Computed values

the RPA on the bulk modulus (on r²SCAN's orbitals) predicts that ZrTcBN in Cmcm has a RPA bulk modulus of 311 GPa.